Formula & Symmetry & Theory & Remark & Result \\
\hline
chalcopyrite As₂CdSi & I-42d & Boltzmann equation in r2SCAN+rVV10 & - & ratio of largest to smallest principal lattice thermal conductivity at 300 K from the phonon Boltzmann equation at the r²SCAN level 1.14; worst-direction phonon thermal conductivity kph at 300 K (Boltzmann transport, r2SCAN) 6.92 W/m-K; mode-averaged phonon linewidth normalized by frequency at 300 K in r2SCAN with van der Waals corrections 1.0 %; BTE-calculated mean phonon thermal conductivity κph at 300 K using the r²SCAN functional 7.55 W/m-K \\
Hg2BeTe3 & Cmc21 & Boltzmann equation in r2SCAN+rVV10 & - & ratio of largest to smallest principal lattice thermal conductivity at 300 K from the phonon Boltzmann equation at the r²SCAN level 1.23; worst-direction phonon thermal conductivity kph at 300 K (Boltzmann transport, r2SCAN) 0.64 W/m-K; mode-averaged phonon linewidth normalized by frequency at 300 K in r2SCAN with van der Waals corrections 4.6 %; BTE-calculated mean phonon thermal conductivity κph at 300 K using the r²SCAN functional 0.72 W/m-K \\
lithium vanadium chloride (LiVCl₄) & C2/m & Boltzmann equation in r2SCAN+rVV10 & without scattering by spins & ratio of largest to smallest principal lattice thermal conductivity at 300 K from the phonon Boltzmann equation at the r²SCAN level 6.60; worst-direction phonon thermal conductivity kph at 300 K (Boltzmann transport, r2SCAN) 0.91 W/m-K; average lattice thermal conductivity at 300 K (r2SCAN+rVV10) 3.05 W/m-K \\